Computed values

HSE06 hybrid DFT run on Cu2PbO2 [C2/c] finished: conventional cell volume (20 atoms) = 310.8 Å³
rev-vdW-DF2 run on MoZrHfTe6 [P3m1] finished: conventional cell volume = 261.0 Å³, number of atoms in the cell = 9
DFT (PBEsol) run on Fe4ScSrGe4 [C2/m] finished: conventional cell volume = 314.3 Å³, number of atoms in the cell = 20
r2SCAN meta-GGA run on Ca2MgZn7 [P-4m2] finished: conventional cell volume = 193.4 Å³, number of formula units Z = 1
SCAN run on PtCaSiGe2 [I4mm] finished: conventional cell volume (Z = 2) = 186.7 Å³
PET-MAD-S 1.6 (machine-learned potential) run on L21 InAg2Y finished: conventional cell volume (16 atoms) = 336.8 Å³
r2SCAN meta-GGA run on Al2GaMn [P4_2/mnm] finished: conventional cell volume = 260.2 Å³, number of atoms in the cell = 16
DFT (PBEsol) run on ordered TaSi0.75Ge0.25 [Pmmm] finished: conventional cell volume (8 atoms) = 125.3 Å³, volume per atom = 15.66 Å³
DFT (PBE) run on SnGe [Pm] finished: conventional cell volume = 365.8 Å³, number of formula units Z = 6
r2SCAN meta-GGA run on Al3In4NP6 [R3m] finished: conventional cell volume (hexagonal axes) = 919.5 Å³, number of formula units Z = 3, volume per atom = 21.89 Å³
r2SCAN meta-GGA run on Mn [Cmcm] finished: conventional cell volume = 58.72 Å³, number of atoms in the cell = 4, volume per atom = 14.68 Å³
r2SCAN meta-GGA run on Ni4UP2 [P4_2/mnm] finished: conventional cell volume (Z = 2) = 179.9 Å³, volume per atom = 12.85 Å³